Computed values

r2SCAN meta-GGA gives CeSiO (#166) (remark: the magnetic order is undecided) a magnetic moment of 0.00 μB/formula unit.
r2SCAN meta-GGA gives CaScB3O7 (#4) a magnetic moment of 0.00 μB/formula unit.
DFT (PBE) predicts that WMo2CoB3 (Cmcm) has a magnetic moment of 0.00 μB/formula unit.
r2SCAN meta-GGA gives Mn4Rh2PdPt (#139) a magnetic moment of 0.00 μB/formula unit.
DFT (PBEsol) predicts that Fe2Co9Cu (P4/mmm) (remark: another spin order may be lower) has a magnetic moment of 19.80 μB/formula unit.
r2SCAN+rVV10 gives K2VO2F3 (#62) a magnetic moment of 0.00 μB/formula unit.
HSE06 hybrid DFT gives CuIn5Te8 (#5) a magnetic moment of 0.00 μB/formula unit.
r2SCAN meta-GGA predicts that KMo2O6 (#59) has a magnetic moment of 0.00 μB/formula unit.
r2SCAN meta-GGA predicts that Li5Ti2Ni5O12 (C2) (remark: another spin order may be lower) has a magnetic moment of 1.01 μB/formula unit.
r2SCAN+rVV10 gives Ba2CuGeSi2 (#44) a magnetic moment of 0.00 μB/formula unit.
LAK predicts that Cs4Ba3Mg10P10 (#139) has a magnetic moment of 0.00 μB/formula unit.
r2SCAN+rVV10 gives CaCu2O2 (#141) a magnetic moment of 0.00 μB/formula unit.
DFT (PBEsol) predicts that MgMnIn4Se3S5 (Cm) (remark: another spin order may be lower) has a magnetic moment of 4.96 μB/formula unit.
r2SCAN meta-GGA gives TlBa2InO5 (Ima2) a magnetic moment of 0.00 μB/formula unit.
r2SCAN meta-GGA predicts that FrRb2PtO4 (Immm) has a magnetic moment of 0.00 μB/formula unit.
r2SCAN+SOC gives FePdP (#129) (remark: other calculations of this phase find no net moment) a magnetic moment of 0.92 μB/formula unit.